Simulation summary

When LiSn$_{3}$Tb$_{5}$ (P6$_{3}$/mcm) is calculated with r²SCAN, the magnetic moment at the lithium sites with 4f moments omitted is 0.09 μ_B and the magnetic moment at the tin sites with 4f moments omitted is -0.06 μ_B.